## CaSrS$_2$ (I4$_1$/amd)
PBEsol results
unit cell volume: 394.0 Å³
number of formula units Z: 4
volume per atom: 24.62 Å³

## Hf8C5 (R-3m)
PBEsol results
volume of the unit cell (hexagonal axes): 581.7 Å³
number of atoms in the cell: 39

## Zn$_4$Co$_4$Nb (I4/mmm)
r²SCAN results
unit cell volume: 232.6 Å³
number of atoms in the cell: 18

## BiTeCl (P6$_3$mc)
r2SCAN+D3 results
volume of the conventional unit cell (Z = 2): 198.8 Å³

## CaGeN (P4/nmm)
r²SCAN results
cell volume (Z = 2): 95.16 Å³
volume per atom: 15.86 Å³

## Zr3PdAu5Al3 (Imm2)
optB88-vdW results
cell volume (24 atoms): 435.2 Å³

## Ba$_3$IrC$_3$N$_3$ (P6$_3$/m)
r²SCAN results
unit cell volume: 430.8 Å³
number of formula units Z: 2

## Mg$_2$ScLaLi$_2$Sb$_4$ (P$\bar{3}$m1)
r²SCAN results
unit cell volume (Z = 1): 266.8 Å³

## Sr4PbTe5 (I4/mmm)
PBEsol results
cell volume V (Z = 2): 711.3 Å³
volume per atom: 35.57 Å³

## HfAl$_2$CaO$_6$ (R32)
LDA results
volume of the unit cell (hexagonal axes, Z = 3): 284.1 Å³

## Zn2PBr (P3m1)
LDA results
unit cell volume: 89.10 Å³
number of formula units Z: 1

## Au$_4$LiNaK$_2$S$_4$ (Imm2)
MACE-MPA-0 (machine-learned potential) results
remark: doubtful: it relaxed to a cell whose proportions differ from the given one's by over 8%
unit cell volume (24 atoms): 670.6 Å³
volume per atom: 27.94 Å³

## HfNi4As4 (P-6m2)
r2SCAN+rVV10 results
unit cell volume: 1057 Å³
number of formula units Z: 8
volume per atom: 14.68 Å³

## AgCaBa (P2$_1$/c)
r²SCAN results
cell volume (Z = 4): 457.3 Å³
volume per atom: 38.11 Å³

## MgBe4Se5 (I-4)
r2SCAN+rVV10 results
volume of the conventional unit cell (Z = 2): 372.8 Å³

## PtBiTe (P2$_1$/m)
r2SCAN+rVV10 results
unit-cell volume: 155.5 Å³
number of atoms in the cell: 6